r2SCAN+rVV10 gives radium nitrate [No. 205] a unit cell volume (36 atoms) of 566.3 Å³. DFT-LDA gives neodymium ditelluride [No. 129] a cell volume V (6 atoms) of 173.6 Å³.